First-principles data

## AuInSe2 in I-42m
r2SCAN+rVV10 results
energy of formation: -0.43 eV/atom

## orthorhombic Rh<sub>2</sub>YB in Cmcm
DFT-r2SCAN results
reflectance (450 nm): 50 %
reflectance (550 nm): 54 %
reflectance (633 nm): 55 %
reflectance (650 nm): 56 %

## tetragonal Mo<sub>2</sub>LaSi<sub>2</sub>C in P4/mmm
vdW-DF3-opt2 results
density of states within about 0.2 eV of the Fermi level: 0.497 states/eV per atom

## orthorhombic InSc<sub>3</sub> in Pmmn
DFT-r2SCAN results
density: 4.47 g/cm³
lab value: InSc3 (hexagonal, P63/mmc): density 4.38 g/cm³

## monoclinic IrMg<sub>2</sub>Ge<sub>2</sub> in C2/m
DFT-r2SCAN results
elastic constant (C46): 7.1 GPa

## monoclinic La<sub>6</sub>CS<sub>5</sub> in C2/m
DFT-r2SCAN results
permittivity at 633 nm (ε1): 0.90
permittivity at 633 nm (ε2): 2.9

## monoclinic Zn<sub>3</sub>HgBeSe<sub>5</sub> in C2, C2 ordered phase, 50% dissimilar pairs
DFT-PBEsol results
hole mass (harmonic mean over directions): 0.208 m_e

## monoclinic Hg<sub>2</sub>P<sub>3</sub>Cl in C2/c, electrons in the conduction band
r2SCAN + SOC results
Seebeck coefficient at 600 K (doping 1e+18 per cm³): -516 μV/K
Seebeck coefficient at 600 K (doping 1e+19 per cm³): -321 μV/K
Seebeck coefficient at 600 K (doping 1e+20 per cm³): -146 μV/K
Seebeck coefficient at 600 K (doping 1e+21 per cm³): -77 μV/K

## monoclinic niobium(III) oxide in C2/c
DFT-r2SCAN results
remark: metallic, and in good metals electrons carry most of the heat
electronic thermal conductivity by Wiedemann Franz at 300 K: 11 W/(m K)
bulk over shear modulus: 2.05
longitudinal sound speed: 7.47 km/s
transverse sound speed: 4.06 km/s
mean sound speed: 4.53 km/s
Debye temperature: 601 K
minimum lattice thermal conductivity: 1.7 W/(m K)

## monoclinic Rb<sub>2</sub>ThS<sub>4</sub>H<sub>2</sub> in C2/m
DFT-HSE06 results
calculated least direct gap: 3.44 eV
calculated band gap with spin-orbit coupling: 3.45 eV
calculated least direct gap with spin-orbit coupling: 3.45 eV

## double perovskite ReCoCa<sub>2</sub>O<sub>6</sub>
r2SCAN+U results
remark: may be too low, without LO-TO splitting
highest phonon frequency: 786 cm-1

## rhombohedral In<sub>2</sub>Mg<sub>15</sub>Ba<sub>2</sub> in R-3m
DFT-r2SCAN results
resistivity times mean free path along worst axis: 35.8 ×10⁻¹⁶ Ω m²

## KMnInF6 in P-31c
DFT-HSE06 results
sizes of the largest moments within atomic spheres (Mn): 4.29 μB

## Na2ScSbS4 in P2/m
DFT-r2SCAN results
lowest optical phonon at the zone centre (negative if imaginary): 60.41 cm⁻¹
mean electronic relative permittivity: 7.122
long-wavelength refractive index (mean over directions): 2.669

## rhombohedral nickel(II) telluride in R-3m
r2SCAN+rVV10 results
highest mode slope: 2.0 cm-1/GPa
highest mode Gruneisen parameter: 0.36
least Gruneisen parameter of modes from 50 cm-1: 0.36
bulk modulus: 45 GPa
lab value: NiTe (P63/mmc): bulk modulus 103 GPa

## monoclinic SnPdLa<sub>4</sub> in P2<sub>1</sub>/m
DFT-r2SCAN results
states at Fermi level with spin-orbit coupling: 1.04 per eV per atom